NbO6SrW (space group Pnma) by DFT-r2SCAN -> cell volume V 956.9 Å³, number of formula units Z 8, volume per atom 13.29 Å³
Mg2Pd3Sc (space group P4/mmm) by DFT-r2SCAN -> unit cell volume 99.08 Å³, number of atoms in the cell 6, volume per atom 16.51 Å³
InB2NSb2 (space group Cm) by HSE03 -> cell volume V (12 atoms) 220.4 Å³
Fr2Rb6SeTe3 (space group Fmm2) by PET-MAD-S 1.6 (machine-learned potential) -> unit cell volume 2486 Å³, number of formula units Z 4
Mg2AgZn2Hg (space group C2/m) by DFT-PBEsol -> unit cell volume (Z = 2) 215.0 Å³, volume per atom 17.92 Å³
C2LiN3 (space group Cmcm) by MACE-MPA-0+D3(BJ) (machine-learned potential) -> cell volume V (Z = 4) 282.3 Å³
K6TaNbO16 (space group C2) by DFT-PBE -> unit cell volume (48 atoms) 769.4 Å³
Ag4Ga3InSr2 (space group P-4m2) by DFT-r2SCAN -> conventional cell volume 226.6 Å³, number of formula units Z 1